* beta-MnSe: r²SCAN+rVV10 unit cell volume (8 atoms) 196.2 Å³
* Cd3Hg3S2Se4 [P1]: optB88-vdW cell volume 345.3 Å³, number of formula units Z 1, volume per atom 28.78 Å³
* CsClO3 [R3m]: r2SCAN meta-GGA unit cell volume (hexagonal axes) 294.4 Å³, number of formula units Z 3
* C<sub>10</sub>H<sub>9</sub>N<sub>3</sub>OS [No. 2]: r²SCAN+rVV10 volume of the unit cell (Z = 2) 484.3 Å³
* Ba<sub>2</sub>LiO<sub>6</sub>Ru [No. 225]: SOGGA volume of the conventional unit cell (40 atoms) 502.8 Å³
* La2Y2Al2O9 [P3m1]: MACE-MPA-0 (machine-learned potential) conventional cell volume 198.2 Å³, number of formula units Z 1
* InPd<sub>3</sub> [No. 221]: DFT (PBE) unit cell volume (4 atoms) 65.84 Å³
* Ba2RuCoO6 [Fm-3m]: r2SCAN meta-GGA (remark: doubtful) conventional cell volume 510.4 Å³, number of atoms in the cell 40, volume per atom 12.76 Å³
* Pt<sub>2</sub>W [No. 63]: DFT (PBEsol) cell volume 180.1 Å³, number of atoms in the cell 12
* FeGa<sub>2</sub>Hf<sub>3</sub>Ta<sub>3</sub> [No. 189]: r2SCAN meta-GGA unit cell volume 159.5 Å³, number of formula units Z 1
* BiMgNi<sub>2</sub> [No. 147]: r²SCAN+rVV10 unit-cell volume (Z = 8) 561.6 Å³
* CoRu<sub>2</sub>Sn [No. 123]: SevenNet-l3i5 (machine-learned potential) unit cell volume (Z = 1) 59.24 Å³
* B<sub>5</sub>InN<sub>6</sub> [No. 8]: DFT (PBE) unit-cell volume (Z = 2) 191.8 Å³
* As<sub>2</sub>B<sub>2</sub>GaN [No. 156]: DFT (PBEsol) volume of the conventional unit cell 78.36 Å³, number of formula units Z 1
* KScGeSe3 [P21/m]: r²SCAN+rVV10 volume of the unit cell 322.2 Å³, number of formula units Z 2
* Ce2HfN2S2 [I4/mmm]: MACE-MPA-0 (machine-learned potential) volume of the conventional unit cell 252.2 Å³, number of atoms in the cell 14
* ordered Hf<sub>0.5</sub>Ti<sub>0.5</sub>Zr<sub>2</sub>N [No. 12]: r2SCAN meta-GGA volume of the unit cell (16 atoms) 280.1 Å³
* S<sub>6</sub>Se<sub>4</sub>Sn<sub>3</sub>Ta<sub>2</sub> [No. 156]: rev-vdW-DF2 unit-cell volume 339.3 Å³, number of formula units Z 1, volume per atom 22.62 Å³
* Cu<sub>3</sub>O<sub>4</sub>Zn [No. 223]: SevenNet-l3i5 (machine-learned potential) cell volume V 165.5 Å³, number of formula units Z 2, volume per atom 10.34 Å³
* ordered Sn<sub>0.2</sub>Si<sub>0.8</sub>C [No. 160]: PET-OMAD-S+D3(BJ) (machine-learned potential) volume of the conventional unit cell (hexagonal axes) 335.9 Å³, number of atoms in the cell 30
* Cl<sub>3</sub>CsIn [No. 225]: AM05 unit-cell volume (40 atoms) 1347 Å³
* Ga<sub>2</sub>Ni<sub>2</sub>Si [No. 164]: HSE06 hybrid DFT cell volume V 65.22 Å³, number of formula units Z 1, volume per atom 13.04 Å³
* Ir<sub>3</sub>Ni<sub>2</sub>Pd<sub>2</sub> [No. 160]: r2SCAN meta-GGA unit cell volume (hexagonal axes) 282.2 Å³, number of atoms in the cell 21, volume per atom 13.44 Å³
* Bi<sub>3</sub>O<sub>8</sub>Rb<sub>3</sub> [No. 164]: r2SCAN meta-GGA unit cell volume 276.4 Å³, number of atoms in the cell 14
* Fe<sub>3</sub>MnNi<sub>8</sub> [No. 69]: HSE06 hybrid DFT unit cell volume 555.8 Å³, number of formula units Z 4, volume per atom 11.58 Å³
* Al<sub>4</sub>Pt<sub>2</sub>Ti [No. 166]: r2SCAN meta-GGA unit cell volume (hexagonal axes) 331.0 Å³, number of atoms in the cell 21
* orthorhombic O<sub>3</sub>Sb<sub>2</sub> [No. 56]: r²SCAN+rVV10 volume of the conventional unit cell (Z = 4) 327.0 Å³, volume per atom 16.35 Å³
* BaPdZn2 [R-3m]: r²SCAN+SOC unit cell volume (hexagonal axes) 289.3 Å³, number of atoms in the cell 12
* Mg<sub>5</sub>Sb [No. 65]: r2SCAN meta-GGA unit cell volume 270.7 Å³, number of formula units Z 2, volume per atom 22.56 Å³
* CsCuF3 [I4/mcm]: r2SCAN meta-GGA volume of the unit cell (Z = 4) 327.2 Å³
* BrCl<sub>2</sub>CsSn [No. 8]: DFT (PBEsol) unit cell volume 358.3 Å³, number of formula units Z 2
* Ti4Fe2IrRh [P4/mmm]: PET-OMat-S (machine-learned potential) cell volume V (Z = 1) 113.5 Å³